Simulation summary

formula, space group, case, functional, remark, result
ZrPt2S2Te4, P3m1, "+2.25% biaxial strain in the (0001) plane, other dimensions held", r²SCAN+rVV10, -, minimum optical phonon frequency ω_min at the Γ point (imaginary modes negative) 20.89 cm^-1
Ca-Au-Zn compound CaAu₂Zn₄, P4₂/mnm, -, r2SCAN, -, Ca 3d contribution to N(EF) in states per eV per Ca atom 0.39; Au 5d contribution to N(EF) in states per eV per Au atom 0.045; Zn 3d contribution to N(EF) in states per eV per Zn atom 0.006
CdHg₂ZnS₄ (cadmium mercury zinc sulfide), Cm, -, HSE06, -, calculated energy gap 1.31 eV
Mg₀.₃₇₁Hg₀.₆₂₉Te, F-43m, random-alloy phase, HSE06, -, calculated energy gap 1.06 eV
NbVW, P-3m1, +5.4% shear strain between [0001] and [1-100], r2SCAN, without LO-TO splitting, top zone-centre optical mode 276 cm^-1
SrAl₂SnS₆ (strontium aluminum tin sulfide), C2/c, -, r²SCAN+rVV10, -, stiffness coefficient c11 101 GPa; stiffness coefficient c12 33.6 GPa; stiffness coefficient c13 41.4 GPa; stiffness coefficient c22 85.0 GPa; stiffness coefficient c23 36.9 GPa; stiffness coefficient c33 102 GPa
Zr₅ZnSb₂ (zirconium zinc antimonide), I4/mcm, -, r2SCAN, -, ε′(633 nm) -3.3; imaginary relative permittivity (2nk) at 633 nm 14
Bi₂MoO₆ (bismuth molybdenum oxide), Cmce, -, r²SCAN + spin-orbit coupling, "The undoped crystal's own electrons and holes change the coefficient by 10 μV/K or more up to 10¹⁹ per cm³ at 600 K and up to 10²⁰ at 900 K, and the second set's often at heavier doping and lower temperature too. Those values, of which some even have their sign reversed, hang on the gap, and on giving electrons and holes the same relaxation time. r2SCAN usually makes a gap too narrow", intrinsic carrier density at 300 K 9e+15 cm⁻³; intrinsic carrier density at 600 K 2.6e+18 cm⁻³; intrinsic carrier density at 900 K 2e+19 cm⁻³
RbAu2PS4, I222, -, r²SCAN-L, -, formation energy from the elements -0.53 eV atom⁻¹
Sr₂AgCuS₂F₂, P-4m2, -, r2SCAN, -, basal-plane hole effective mass 0.99 m_0
vanadium phosphide/silicon(110) interface, -, -, r²SCAN with HSE06 band edges, this method failed its lab check, ΦBn 0.51 eV; ΦBp 0.61 eV
Ag-Cu-In compound Ag₃CuIn₃, P6₃/mmc, "(10-10)-oriented surface, 14.4-Å-thick slab", HSE06, -, work function φ 4.05 eV
Ti-Ta-Sn compound Ti₂TaSn, P4/mmm, -, r2SCAN, -, calculated band gap including spin-orbit coupling 0.00 eV
delafossite PtCoO₂(0001)/rhombohedral silver indium oxide (01-12), -, -, r²SCAN+rVV10, this method failed a lab check: work of separation, separation work 2.86 J/m²
Na₂Mg(PO₄)F, Pbcn, -, r2SCAN, -, hole effective mass along the c axis 18 m_0; mh* (∥ a) 24 m_0; hole mass along the b-axis 24 m_0
Sr₂ZnAs₂ (strontium zinc arsenide), Ibam, -, r²SCAN+rVV10, -, average Bader charge of Sr 1.42 e; average Bader charge of Zn 0.36 e; average Bader charge of As -1.60 e
CsNbV₂O₈ (cesium niobium vanadium oxide), P2₁/m, -, r²SCAN + spin-orbit coupling, -, valence-band spin splitting Δv 0.00 meV; valence-band linear Rashba/Dresselhaus spin-splitting coefficient 0.00 eV Å; spin splitting ΔCB 0.00 meV; spin-splitting strength α in the conduction band 0.00 eV Å
TlBr₅ (thallium bromide), Cm, -, r²SCAN+rVV10 shifted to the HSE06 gap, -, index of refraction along b at a wavelength of 589 nm 1.84; refractive index at 589 nm at 41° to the c axis 2.51; principal refractive index at 589 nm (15° from a) 2.83
Mg-Rh-In compound Mg₂Rh₃In₂, R-3m, -, r2SCAN, -, stiffness coefficient c11 210 GPa; stiffness coefficient c12 99.2 GPa; stiffness coefficient c13 68.5 GPa; stiffness coefficient c33 152 GPa; stiffness coefficient c44 34.2 GPa; stiffness coefficient c14 5.2 GPa
hafnium oxide (011) [Pbca]/trigonal germanium dioxide (10-10) heterojunction, -, -, r²SCAN+rVV10 with HSE06 band edges, -, valence band offset of HfO₂ with respect to GeO₂ 0.659 eV; conduction band offset of HfO₂ with respect to GeO₂ 1.24 eV
SrCu5In2, Immm, -, r2SCAN, -, ε′(633 nm) -17; imaginary relative permittivity (2nk) at 633 nm 11
Ga2AlAs3, C222, -, PBEsol, without LO-TO splitting, top zone-centre optical mode 362 cm^-1
Sc₂SiTe, R-3m, -, PET-OMat-S (machine-learned potential), -, bulk modulus 66 GPa
BaCdBiF (barium cadmium bismuth fluoride), P4/nmm, -, r²SCAN+rVV10, -, electron effective mass m* 0.20 m_0